* ZnAu2Ti(111) surface (Fm-3m, No. 225), terminated by half a plane of Zn, with Au beneath: r2SCAN meta-GGA E_vac − E_F 4.8 eV
* amorphous Zn50Ge30In20 oxide: r2SCAN+rVV10 (remark: a learned potential made the glass) harmonic c_V at 500 K 0.536 J/g·K, harmonic c_V at 600 K 0.554 J/g·K
* sapphire (aluminium oxide), complex formed by Ga incorporated on the Al sublattice and N incorporated on the O sublattice: HSE06 hybrid DFT (remark: another spin is within 0.1 eV) net spin magnetic moment m_s at defect charge +1 0 μ_B
* Th3Sb4 (I-43d), at 300 K: r2SCAN+rVV10 lattice contribution to the thermal conductivity 3.2 W m-1 K-1, isotopically pure lattice thermal conductivity 3.2 W m-1 K-1, lattice thermal conductivity κ_L for 100 nm grains 2.2 W m-1 K-1, lattice thermal diffusivity 2.3 mm²/s, C_V per unit volume 1.35 MJ/(m³ K), heat-capacity-weighted anharmonic linewidth (% of frequency) 0.61 [measured: thermal conductivity = 7.48 W/(m K)]
* HgSiF6 (R-3): r2SCAN meta-GGA energy above the hull (EAH) 0.0 meV atom⁻¹, cohesion energy 4.04 eV atom⁻¹, mass per unit volume 5.71 g cm⁻³, ΔH_f (incl. SOC) -2.730 eV atom⁻¹
* ordered BaSe0.25Te0.75 (Pmmm, No. 47), neutral vacant Ba site (site 1 of 3), 32-atom cell, chemical potentials of the pure elements: r2SCAN+D3(BJ)-ATM (remark: doubtful: it includes the strain energy of another functional's geometry) defect formation enthalpy ΔH_f 7.0 eV
* GdCa2O3 (Immm, No. 71): r2SCAN+rVV10 bulk modulus 133 GPa
* CuAg3F8 (R-3m, No. 166): PBEsol+DMFT largest paramagnetic-state d-shell local moment at long times 0.788 μ_B, largest instantaneous d-shell magnetic moment 0.971 μ_B